Formula & Space group & System & Functional & Remark & Result \\
\hline
monoclinic CaMgSi$_{2}$O$_{6}$ (calcium magnesium metasilicate) & C2/c, no. 15 & $\mathrm{Al_{Si}}$, growth conditions giving the lowest defect formation energy & r²SCAN with HSE06 band edges & - & formation energy (E$_{F}$ = E$_{g}$/2) 0.81 eV \\
chalcopyrite MgSiAs2 & I-42d & at 2 GPa & PBEsol+D3(BJ)-ATM & doubtful & average electronic part of the relative permittivity 10.08; n$_{∞}$ (orientational average) 3.174 \\
hexagonal MnPdP & P$\bar{6}$2m, no. 189 & - & DFT-r2SCAN & - & average Bader charge of Mn 0.83 e; average Bader charge of Pd -0.12 e; average Bader charge of P -0.71 e \\
monoclinic Cs$_{2}$UO$_{2}$Se$_{2}$ & C2/m, no. 12 & for T = 300 K & r²SCAN+rVV10 & - & lattice component of thermal conductivity (κ$_{l}$) 1.5 W/mK; lattice thermal conductivity without isotope scattering 1.5 W/mK; lattice thermal conductivity at a grain size of 100 nm 1.2 W/mK; phonon thermal diffusivity 1.2 mm²/s; constant-volume heat capacity 1.29 MJ/(m³ K); anharmonic linewidth/frequency (heat-capacity-weighted, %) 2.1 \\